We ran PBE+U on orthorhombic NiZnVO4 [Cmcm] and found that its unit-cell volume (28 atoms) is 328.2 Å³. When monoclinic AgPdAuSn4 [P2/m] is calculated with DFT (PBEsol), the unit cell volume is 314.7 Å³ and the number of atoms in the cell is 14. When Ta2NbN3 [P63/mmc] is calculated with r2SCAN meta-GGA, the conventional cell volume is 129.4 Å³ and the number of atoms in the cell is 12. When Hf6GeSi [Pm-3] is calculated with MS-PBEl, the unit cell volume is 154.7 Å³, the number of atoms in the cell is 8 and the volume per atom is 19.34 Å³. When TiNb2Si6 [C222] is calculated with PET-OMat-S (machine-learned potential), the unit cell volume is 262.9 Å³ and the number of atoms in the cell is 18. When TiAgGa [P63/mmc] is calculated with SevenNet-0 (machine-learned potential), the cell volume V is 101.4 Å³, the number of atoms in the cell is 6 and the volume per atom is 16.90 Å³. When SrPdIn2 [Cmcm] is calculated with r²SCAN+rVV10, the unit cell volume (Z = 4) is 387.0 Å³. We ran r²SCAN+SOC on monoclinic CuAu3Sb8 [C2/m] and found that its unit-cell volume (Z = 2) is 613.1 Å³ and its volume per atom is 25.55 Å³. When triclinic FeRh7Bi16 [P1] is calculated with r²SCAN+rVV10, the volume of the conventional unit cell (24 atoms) is 586.8 Å³. When orthorhombic Cd3Zn3S5Se [Pmm2] is calculated with RPBE, the conventional cell volume (12 atoms) is 240.3 Å³. When monoclinic PbCd4TeSe4 [Cm] is calculated with r2SCAN meta-GGA, the unit-cell volume is 637.6 Å³ and the number of atoms in the cell is 20. When trigonal CrWN2 [P-3m1] is calculated with DFT (PBE) (remark: doubtful), the cell volume (16 atoms) is 148.7 Å³ and the volume per atom is 9.293 Å³. We ran r2SCAN meta-GGA on orthorhombic Bi16Mg7InO48 [Fmmm] and found that its volume of the conventional unit cell (288 atoms) is 3712 Å³ and its volume per atom is 12.89 Å³. We ran r2SCAN meta-GGA on monoclinic FeCo4Al [C2/m] and found that its unit cell volume is 136.7 Å³ and its number of formula units Z is 2. When monoclinic Mg2Ni3O5 [C2/m] is calculated with r2SCAN meta-GGA, the unit cell volume (20 atoms) is 183.2 Å³. When cubic CsLiSi2 [Fd-3m] is calculated with r2SCAN meta-GGA, the cell volume is 1948 Å³ and the number of atoms in the cell is 64.